Q: What does rev-vdW-DF2 give for BP (P63/mmc, No. 194) (-0.75% isotropic strain within the (0001) plane)?
A: The hole mass (harmonic mean over directions) is 0.317 m_e, the energy relative to the unstrained cell is 3.039 meV/atom and the mean in-plane stress, positive in tension is -3.734 GPa.

Q: What does SCAN give for Al2RuTi (F-43m, No. 216)?
A: The hole mass (harmonic mean over directions) is 0.564 m_e.

Task: estimate the r2SCAN+D3(BJ) result for S2Si (P21/c, No. 14).
Answer: hole mass (harmonic mean over directions) 1.511 m_e, shear modulus (Hill average) 11.16 GPa, Young's modulus (Hill average) 27.96 GPa and Poisson's ratio (Hill average) 0.253

Q: What does r2SCAN+D3(BJ) give for Sc3BrCl2I6 (Cm) (remark: doubtful)?
A: The hole mass (harmonic mean over directions) is 1.810 m_e.

Q: What does DFT-r2SCAN give for Br4Cl2Rb2Zr (C2/m, No. 12) (remark: doubtful)?
A: The hole mass (harmonic mean over directions) is 1.910 m_e.

Task: estimate the DFT-r2SCAN result for Mg2Al3GaTe8 (C2).
Answer: hole mass (harmonic mean over directions) 0.747 m_e

Q: What does DFT-r2SCAN give for GaInN6Sc4 (P2/m, No. 10) (remark: doubtful)?
A: The hole mass (harmonic mean over directions) is 0.429 m_e.

Q: What does DFT-r2SCAN give for AsBaBiMg2 (P3m1, No. 156)?
A: The hole mass (harmonic mean over directions) is 0.227 m_e.

Q: What does DFT (LDA) give for MoS4W (Pc, No. 7)?
A: The hole mass (harmonic mean over directions) is 0.773 m_e.

Task: estimate the DFT-PBEsol result for HgMg2Te4Zn (Pmm2, No. 25).
Answer: hole mass (harmonic mean over directions) 0.253 m_e, shear modulus (Hill average) 14.24 GPa, Young's modulus (Hill average) 38.27 GPa, highest zone-centre vibration of the computed cell 262.9 cm⁻¹, energy of mixing from HgZn3Te4 and HgMg3Te4 in the Pmm2 structure 9.576 meV/atom and Poisson's ratio (Hill average) 0.343

Task: estimate the TASK result for Ga3InP2Sb2 (Amm2, No. 38).
Answer: hole mass (harmonic mean over directions) 0.131 m_e

Q: What does vdW-DF-C09 give for Br4CsLi2Rb (Imm2, No. 44) (+3.6% shear deformation between [100] and [010]) (remark: doubtful)?
A: The hole mass (harmonic mean over directions) is 1.037 m_e.

Q: What does DFT-r2SCAN give for GaAl3As2Sb2 (Cm)?
A: The hole mass (harmonic mean over directions) is 0.189 m_e.

Q: What does r2SCAN+D3(BJ) give for K2O4PTl (Imm2, No. 44) (+1.5% isotropic strain within the (001) plane) (remark: doubtful)?
A: The hole mass (harmonic mean over directions) is 1.556 m_e.

Q: What does HISS give for Ge3SeSn2Te4 (Imm2, No. 44) (remark: doubtful: the gap is so narrow that the bands may be inverted)?
A: The hole mass (harmonic mean over directions) is 0.128 m_e.

Q: What does DFT-PBEsol give for BaOSb2Sr3 (I4mm, No. 107)?
A: The hole mass (harmonic mean over directions) is 0.220 m_e, the shear modulus (Hill average) is 25.90 GPa, the Young's modulus (Hill average) is 64.04 GPa, the elastic constant C11 is 84.50 GPa, the elastic constant C12 is 24.87 GPa and the elastic constant C13 is 22.53 GPa.

Q: What does mBJ give for BeMgCdSSe2 (Pmm2) (1 + 1 superlattice) (remark: doubtful)?
A: The hole mass (harmonic mean over directions) is 0.715 m_e.

Task: estimate the optB88-vdW result for CdCl6Na2Sr (Fm-3m, No. 225) (remark: doubtful).
Answer: hole mass (harmonic mean over directions) 1.964 m_e

Q: What does rMS-RPBEl give for Ac2I2Si (P-3m1, No. 164) ((0001) in-plane biaxial strain of +2%, no out-of-plane cell relaxation)?
A: The hole mass (harmonic mean over directions) is 0.610 m_e.

Task: estimate the DFT-HSE06 result for MgZnHg2SeTe3 (Pmm2).
Answer: hole mass (harmonic mean over directions) 0.193 m_e

Task: estimate the DFT-r2SCAN result for Al3GaP6Sc2 (P31m, No. 157).
Answer: hole mass (harmonic mean over directions) 3.412 m_e and highest zone-centre vibration of the computed cell 404.0 cm⁻¹

Task: estimate the SCAN result for YAl2B2N5 (Imm2).
Answer: hole mass (harmonic mean over directions) 1.525 m_e

Q: What does DFT-r2SCAN give for CaMgMo2N6 (P1) (+2% biaxial strain in the (010) plane) (remark: doubtful)?
A: The hole mass (harmonic mean over directions) is 1.043 m_e.

Task: estimate the TASK result for Al2In2GaN5 (R-3m).
Answer: hole mass (harmonic mean over directions) 0.701 m_e